DFT results

Task: estimate the r2SCAN meta-GGA result for Ni₃Rh₂Y (Cmmm, #65).
Answer: Bader partial charge averaged over Y sites 1.81 e, Bader partial charge averaged over Ni sites -0.19 e and Bader partial charge averaged over Rh sites -0.62 e

Q: What does r2SCAN+rVV10 give for a film of monoclinic HfSe₃ (001) on tetragonal CuGaS₂ (110)?
A: The ideal work of separation (W_sep) is 0.352 J/m2, the shortest film–substrate distance is 2.71 Å and the interface dipole potential step ΔV is 0.0446 eV.

Q: What does r2SCAN meta-GGA give for a (1 0 2)-oriented Ag₂MgSiTe₄ surface (I4̄2m, #121)?
A: The E_surf is 0.32 J/m2.

Q: What does r2SCAN + spin-orbit coupling give for free carriers (electrons) in ordered Mg₀.₂₅Cd₀.₇₅O (P4̄3m, #215) (remark: The undoped crystal's own electrons and holes change the coefficient by 10 μV/K or more up to 10¹⁸ per cm³ at 900 K, and the second set's often at heavier doping and lower temperature too. Those values hang on the gap, and on giving electrons and holes the same relaxation time. r2SCAN usually makes a gap too narrow. HSE06 gives these bands a gap of 1.83 eV)?
A: The maximum S²σ/τ at 300 K is 1.7 ×10¹⁰ W/(m K² s), the maximum S²σ/τ at 600 K is 4.6 ×10¹⁰ W/(m K² s) and the maximum S²σ/τ at 900 K is 8.5 ×10¹⁰ W/(m K² s).